First-principles data

Compound & Space group & Theory & Result \\
\hline
NaAg2AlF6 & R-3 & r2SCAN & energy above hull 0.0 meV/atom; cohesive energy 4.22 eV/atom; density 5.10 g/cm³ \\
Rb2RuCl2F4 & C2/m & r2SCAN+rVV10 & energy above hull 25 meV/atom; cohesive energy 3.87 eV/atom; density 3.81 g/cm³ \\
NaSrP & P-62m & r2SCAN+rVV10 & energy above hull 0.0 meV/atom; cohesive energy 3.21 eV/atom; density 3.13 g/cm³ \\
La6CrGe2Se14 & P1 & r2SCAN+rVV10 & energy above hull 6 meV/atom; cohesive energy 4.98 eV/atom; density 5.84 g/cm³ \\
NaTl(SO4)2 & C2/m & r2SCAN & energy above hull 0.0 meV/atom; cohesive energy 4.12 eV/atom; density 4.29 g/cm³; formation energy with spin-orbit coupling -1.463 eV/atom \\
Cd3O2S & Cc & r2SCAN & energy above hull 88 meV/atom; cohesive energy 2.99 eV/atom; density 5.91 g/cm³ \\
C9H17B10NO & P-1 & r2SCAN+rVV10 & energy above hull 239 meV/atom; cohesive energy 4.86 eV/atom; density 1.25 g/cm³ \\
RbTlGa2Br8 & R-3 & r2SCAN+rVV10 & energy above hull 13 meV/atom; cohesive energy 2.93 eV/atom; density 4.34 g/cm³; formation energy with spin-orbit coupling -1.153 eV/atom \\
Na2PuGeS4 & P2/m & r2SCAN & energy above hull 101 meV/atom; cohesive energy 3.93 eV/atom; density 4.58 g/cm³; formation energy with spin-orbit coupling -1.301 eV/atom \\
SrPb5Te6 & C2/m & r2SCAN+rVV10 & energy above hull 11 meV/atom; cohesive energy 3.44 eV/atom; density 7.52 g/cm³; formation energy with spin-orbit coupling -0.657 eV/atom \\
K2EuNb6Cl18 & R-3 & r2SCAN & energy above hull 0.0 meV/atom; cohesive energy 4.25 eV/atom; density 3.58 g/cm³ \\
Na3TlF6 & R-3 & r2SCAN & energy above hull 13 meV/atom; cohesive energy 3.66 eV/atom; density 4.36 g/cm³; formation energy with spin-orbit coupling -2.590 eV/atom \\